Computed values

MoCu [P4/mmm] by r2SCAN+SOC => cell volume V 27.13 Å³, number of formula units Z 1
TiNiCuAl [F-43m] by DFT (r2SCAN) => cell volume V 206.3 Å³, number of atoms in the cell 16